Simulation summary

| crystal | method | remark | result |
|---|---|---|---|
| TiAl(101) on HfO2(101) (tetragonal zirconia structure) | r2SCAN+rVV10 | this method failed a lab check: a work of adhesion's change between two substrates | separation work 1.62 J m-2; work of adhesion (capped at twice the metal surface energy) 1.62 J m-2; contact angle θ 102 ° |
| VIr3 (100) on a Ni2Si (001) substrate | r2SCAN+rVV10 | - | ideal work of separation (W_sep) 4.98 J m-2; minimum distance across the interface d_min 2.19 Å; work function of VIr3 minus that of Ni2Si 0.60 eV |
| Mg (0001) on an orthorhombic CaSnO3 (001) substrate, coincidence cell 3 | r2SCAN+rVV10 | this method failed a lab check: work of separation | ideal work of separation (W_sep) 2.69 J m-2 |
| Ta2N (11-2-1) on a Ti3InN (110) substrate | r2SCAN+rVV10 | - | ideal work of separation (W_sep) 4.43 J m-2; minimum distance across the interface d_min 2.07 Å; work function of Ta2N minus that of Ti3InN 0.794 eV |